| formula | symmetry | method | static index of refraction (electronic only) | electronic contribution to the dielectric constant | refractive index at a wavelength of 589 nm | birefringence in the long-wavelength limit | double refraction for 589 nm light | optical absorption edge at 1 μm⁻¹ (direct transitions only) [eV] |
|---|---|---|---|---|---|---|---|---|
| LiBiSe2 | R-3m | r2SCAN shifted to the HSE06 gap | 3.38 | 11.4 | 4.11 | 0.121 | 0.333 | 2.02 |